Simulation summary

With r2SCAN, we obtain for Ac$_{2}$CuO$_{4}$ [P4/nmm] an elongation of the Wulff shape of 1.02, a Wulff shape flatness of 1, a Wulff area fraction of the main facet family of 48 %, a weighted surface energy of the Wulff shape of 0.90 J/m2, an E$_{form}$ (5 nm NP) of -2.696 eV/atom and a sphericity of the Wulff shape of 0.93.
With PBEsol, we obtain for Fe2Zn [P-3m1] a current-weighted electron mean free path at room temperature of 14 nm and a transport spin polarization P (majority minus minority) of 47 %.
With r2SCAN+U, we obtain for Co$_{2}$Lu$_{2}$O$_{7}$ [I4$_{1}$/a] a n(Lu 5d) per atom summed over filled states of 1.1, a band center ε_5d − E$_{VBM}$ of occupied Lu states of -3.29 eV, a n(Lu 4f) per atom summed over filled states of 14, a band center ε_4f − E$_{VBM}$ of occupied Lu states of -1.90 eV, a n(Co 3d) per atom summed over filled states of 6.9 and a band center ε_3d − E$_{VBM}$ of occupied Co states of -3.38 eV.
With HISS, we obtain for O$_{6}$SnSr$_{2}$Zr [Pmm2] a conduction-band effective mass of 0.38 m_0.
Calculations on AuCu$_{3}$Sn [P2$_{1}$3] with r2SCAN yield a density of states at the Fermi level with spin-orbit coupling of 0.40 per eV per atom.
With r2SCAN, we obtain for Ru2RhAl3 [Cmmm] a C$_{11}$ of 381 GPa, a C$_{12}$ of 131 GPa, a C$_{13}$ of 146 GPa, a C$_{22}$ of 383 GPa, a C$_{23}$ of 144 GPa and a C$_{33}$ of 367 GPa.
With r2SCAN, we obtain for Cu$_{2}$FeO$_{9}$Sr$_{3}$ [P-3m1] a C$_{11}$ of 264 GPa, a C$_{12}$ of 103 GPa, a C$_{13}$ of 88.6 GPa, a C$_{33}$ of 247 GPa, a C$_{44}$ of 71.0 GPa and a C$_{14}$ of 10.3 GPa.
With HSE06, we obtain for interstitial O in Nd(IO3)3 [P21/c] (remark: 4f levels left out) a charge-state transition level (+2/+1) referenced to the VBM of 1.31 eV, a charge-state transition level (+2/+1) under the CBM of 3.60 eV, a charge-state transition level (+1/0) referenced to the VBM of 1.34 eV, a charge-state transition level (+1/0) under the CBM of 3.56 eV, a charge-state transition level (0/−2) referenced to the VBM of 2.43 eV and a charge-state transition level (0/−2) under the CBM of 2.48 eV.
With r2SCAN, we obtain for Sc2NbWC3H [R3m] an average volume per atom of 11.3 Å³ per atom.
With r2SCAN+rVV10 shifted to the HSE06 gap, we obtain for AlBa$_{2}$BiSe$_{5}$ [Cmc2$_{1}$] a refractive index at 589 nm for light polarized along a of 3.00, a n (E ∥ b, λ = 589 nm) of 2.89 and a refractive index n$_{c}$ at 589 nm of 2.87.
Calculations on Ra3Cu2H8 [R-3m] with r2SCAN yield a n(Cu 3d) per atom summed over filled states of 9.8, a band center ε_3d − E$_{VBM}$ of occupied Cu states of -1.80 eV, a n(H 1s) per atom summed over filled states of 1.6 and a band center ε_1s − E$_{VBM}$ of occupied H states of -3.12 eV.
Calculations on the PbS(100)/Ba$_{2}$BiSbO$_{6}$(01-12) interface with r2SCAN+rVV10 yield a shortest nearest-neighbour distance across the interface of 2.37 Å.
With r2SCAN, we obtain for HfPt$_{4}$Ta [C2/m] an unscreened Drude plasma frequency ħω_p of 4.70 eV, a lowest principal unscreened plasma frequency of 3.94 eV, a lowest plasmon energy of 12.06 eV, a total solar absorptance of an opaque surface of 52 %, a daylight transmittance of a 10 nm film of 29 % and a bandwidth of hyperbolic dispersion of 0.00 eV.
With HSE06, we obtain for a complex of a nitrogen substitutional on tellurium and a nitrogen substitutional on tellurium in TeZn (remark: the host may rearrange around N_Te–N_Te(+2)) a metastable charge-state transition level (+2/+1) referenced to the VBM of 1.45 eV and a metastable charge-state transition level (+2/+1) under the CBM of 0.79 eV.
Calculations on C on O's site in amorphous LaAlO3 (mean over sites) with HSE06 (remark: this method failed its lab check; a learned potential made the glass) yield an effective correlation energy U_eff at q = +1 of 0.80 eV, an effective correlation energy U_eff at q = 0 of -0.18 eV and an effective correlation energy U_eff at q = -1 of 0.25 eV.
With r2SCAN+SOC, we obtain for Nb substituting for Ti in TiVRu [I4mm] (1 in 9) a DOS within ~0.4 eV of E$_{F}$ of 0.487 states/eV per atom.